Task: estimate the r²SCAN and r²SCAN+rVV10 result for monoclinic Li$_{2}$In$_{2}$GeSe$_{6}$ (Cc).
Answer: ε$_{∞}$ 5.89, ε$_{0}$ − ε$_{∞}$ 4.02, real part of the refractive index 2.43, birefringence Δn 0.170, normal-incidence reflectance below the band gap 0.173 and electronic polarizability 41.9 Å³ per formula unit

Task: estimate the HSE06 result for In3Ta3O6(BO3)2 (P-62m).
Answer: ε$_{∞}$ 4.99, real part of the refractive index 2.23, birefringence Δn 0.047, normal-incidence reflectance below the band gap 0.146 and electronic polarizability 36.4 Å³ per formula unit

Task: estimate the r2SCAN result for monoclinic Sr$_{2}$LaNbO$_{6}$ (P2$_{1}$/c).
Answer: ε$_{∞}$ 4.30, ε$_{0}$ − ε$_{∞}$ 36.0, real part of the refractive index 2.07, birefringence Δn 0.023, normal-incidence reflectance below the band gap 0.122 and electronic polarizability 18.8 Å³ per formula unit

Task: estimate the r2SCAN result for orthorhombic K$_{2}$Zn$_{2}$Be$_{2}$Si$_{3}$O$_{11}$ (Imma).
Answer: ε$_{∞}$ 2.69, ε$_{0}$ − ε$_{∞}$ 4.35, real part of the refractive index 1.64, birefringence Δn 0.016, normal-incidence reflectance below the band gap 0.059 and electronic polarizability 21.0 Å³ per formula unit

Task: estimate the r2SCAN result for Sm2O2Se (P-3m1).
Answer: ε$_{∞}$ 5.19, ε$_{0}$ − ε$_{∞}$ 8.33, real part of the refractive index 2.28, birefringence Δn 0.009, normal-incidence reflectance below the band gap 0.152 and electronic polarizability 12.9 Å³ per formula unit

Q: What does HSE06 give for rhombohedral AgNO$_{3}$ (R3c)?
A: The ε$_{∞}$ is 3.08, the real part of the refractive index is 1.75, the birefringence Δn is 0.314, the normal-incidence reflectance below the band gap is 0.075 and the electronic polarizability is 6.14 Å³ per formula unit.
Experimentally, AgNO3 (Pbca) has a refractive index of 1.744 (293 K).

Task: estimate the HSE06 result for La3AgSnS7 (P63).
Answer: ε$_{∞}$ 6.43, real part of the refractive index 2.54, birefringence Δn 0.010, normal-incidence reflectance below the band gap 0.189 and electronic polarizability 44.3 Å³ per formula unit

Task: estimate the HSE06 result for monoclinic CaZrSi$_{2}$O$_{7}$ (C2).
Answer: ε$_{∞}$ 3.05, real part of the refractive index 1.75, birefringence Δn 0.041, normal-incidence reflectance below the band gap 0.074 and electronic polarizability 13.2 Å³ per formula unit
Experiment gives it a refractive index of 1.736 (gittinsite, at 589 nm).

Q: What does r2SCAN give for monoclinic AuAsO$_{4}$ (C2/c)?
A: The ε$_{∞}$ is 3.97, the ε$_{0}$ − ε$_{∞}$ is 1.97, the real part of the refractive index is 1.99, the birefringence Δn is 0.283, the normal-incidence reflectance below the band gap is 0.110 and the electronic polarizability is 10.9 Å³ per formula unit.

Q: What does HSE06 give for double perovskite Ba$_{2}$HoSbO$_{6}$?
A: The ε$_{∞}$ is 3.82, the real part of the refractive index is 1.95, the birefringence Δn is 0.000, the normal-incidence reflectance below the band gap is 0.104 and the electronic polarizability is 17.2 Å³ per formula unit.

Task: estimate the r²SCAN and r²SCAN+rVV10 result for tetragonal ZnGaAlTe$_{4}$ (I$\bar{4}$).
Answer: ε$_{∞}$ 8.15, ε$_{0}$ − ε$_{∞}$ 2.41, real part of the refractive index 2.85, birefringence Δn 0.019, normal-incidence reflectance below the band gap 0.231 and electronic polarizability 35.7 Å³ per formula unit

Task: estimate the r²SCAN and HSE06 result for tetragonal ScTaNbO$_{6}$ (P4$_{2}$nm).
Answer: ε$_{∞}$ 5.00, ε$_{0}$ − ε$_{∞}$ 50.6, real part of the refractive index 2.24, birefringence Δn 0.121, normal-incidence reflectance below the band gap 0.146 and electronic polarizability 14.6 Å³ per formula unit

Task: estimate the r²SCAN and r²SCAN+rVV10 result for orthorhombic Sr$_{4}$SbNTe (Cmcm).
Answer: ε$_{∞}$ 6.90, ε$_{0}$ − ε$_{∞}$ 12.0, real part of the refractive index 2.63, birefringence Δn 0.085, normal-incidence reflectance below the band gap 0.201 and electronic polarizability 34.3 Å³ per formula unit

Task: estimate the HSE06 result for hexagonal LaF$_{3}$ (P6$_{3}$/mmc).
Answer: ε$_{∞}$ 2.63, real part of the refractive index 1.62, birefringence Δn 0.004, normal-incidence reflectance below the band gap 0.056 and electronic polarizability 4.62 Å³ per formula unit
Experimentally, LaF3 (P-3c1) has a refractive index of 1.601 (single crystal, at 632.8 nm, 300 K).

Task: estimate the r2SCAN result for sinhalite (MgAlBO$_{4}$).
Answer: ε$_{∞}$ 2.82, ε$_{0}$ − ε$_{∞}$ 5.08, real part of the refractive index 1.68, birefringence Δn 0.034, normal-incidence reflectance below the band gap 0.064 and electronic polarizability 5.46 Å³ per formula unit
In experiments on MgAlBO4 (Pnma), the refractive index is 1.68 (sinhalite, at 589 nm, mean index) and the size of the birefringence is 0.038 (sinhalite, single crystal, at 589 nm, natural crystal containing some iron).

Task: estimate the r²SCAN and r²SCAN+rVV10 result for monoclinic C$_{7}$H$_{3}$N$_{2}$O$_{6}$Rb (C2/c).
Answer: ε$_{∞}$ 2.68, ε$_{0}$ − ε$_{∞}$ 1.35, real part of the refractive index 1.64, birefringence Δn 0.322, normal-incidence reflectance below the band gap 0.058 and electronic polarizability 19.5 Å³ per formula unit

Task: estimate the HSE06 result for trigonal Pb$_{3}$Ga$_{3}$SbSi$_{2}$O$_{14}$ (P321).
Answer: ε$_{∞}$ 3.76, real part of the refractive index 1.94, birefringence Δn 0.014, normal-incidence reflectance below the band gap 0.102 and electronic polarizability 35.3 Å³ per formula unit

Q: What does HSE06 give for RbSbF6 (R-3)?
A: The ε$_{∞}$ is 1.98, the real part of the refractive index is 1.41, the birefringence Δn is 0.011, the normal-incidence reflectance below the band gap is 0.028 and the electronic polarizability is 7.55 Å³ per formula unit.

Q: What does r2SCAN give for triclinic Cu$_{4}$P$_{3}$Se$_{4}$ (P$\bar{1}$)?
A: The ε$_{∞}$ is 9.76, the ε$_{0}$ − ε$_{∞}$ is 2.73, the real part of the refractive index is 3.12, the birefringence Δn is 0.380, the normal-incidence reflectance below the band gap is 0.265 and the electronic polarizability is 39.3 Å³ per formula unit.

Task: estimate the HSE06 result for β-In(IO$_{3}$)$_{3}$.
Answer: ε$_{∞}$ 3.72, real part of the refractive index 1.93, birefringence Δn 0.112, normal-incidence reflectance below the band gap 0.101 and electronic polarizability 21.8 Å³ per formula unit

Q: What does r²SCAN and PBEsol+U give for monoclinic K$_{3}$Cr$_{11}$S$_{18}$ (C2/m)?
A: The ε$_{∞}$ is 9.53, the ε$_{0}$ − ε$_{∞}$ is 4.51, the real part of the refractive index is 3.09, the birefringence Δn is 0.426, the normal-incidence reflectance below the band gap is 0.261 and the electronic polarizability is 107 Å³ per formula unit.

Task: estimate the r2SCAN result for tetragonal YbClF (P4/nmm).
Answer: ε$_{∞}$ 3.84, ε$_{0}$ − ε$_{∞}$ 5.64, real part of the refractive index 1.96, birefringence Δn 0.137, normal-incidence reflectance below the band gap 0.105 and electronic polarizability 5.98 Å³ per formula unit

Q: What does r2SCAN give for pyrite-type ZnS$_{2}$?
A: The ε$_{∞}$ is 7.52, the ε$_{0}$ − ε$_{∞}$ is 8.89, the real part of the refractive index is 2.74, the birefringence Δn is 0.000, the normal-incidence reflectance below the band gap is 0.217 and the electronic polarizability is 8.61 Å³ per formula unit.

Q: What does r²SCANh give for alpha-ZrW$_{2}$O$_{8}$?
A: The ε$_{∞}$ is 3.25, the lowest optical phonon frequency at Γ is 40 cm^-1 and the maximum zone-center phonon frequency with LO-TO splitting is 1055 cm^-1.